DFT results

formula	symmetry	method	cell volume (hexagonal axes, 42 atoms) [Å³]
rhombohedral Zn₇SeTe₆	R3̄m, #166	PET-OMAD-S (machine-learned potential)	924.5